Calculated properties

With r2SCAN with HSE06 band edges, we obtain for F incorporated on the S sublattice in As1 Cu1 Ge1 S1 (R3m, rhombohedral) (under the most favorable growth conditions for the defect) a defect formation energy at mid-gap of 0.96 eV.
Calculations on Au1 Ta2 (Fmmm, orthorhombic) with HSE06 yield a lowest Γ-point phonon frequency excluding acoustic modes (imaginary reported as negative) of 68.73 cm⁻¹.
With r²SCAN, we obtain for Y3Ni2Zn9 (Immm) a mean E_vac for a set of vacancies of 1.07 eV.
With r2SCAN with HSE06 band edges, we obtain for Pt2Si on Si(001), with segregated P (remark: this method failed its lab check) an n-SBH of 0.40 eV and a p-SBH of 0.72 eV.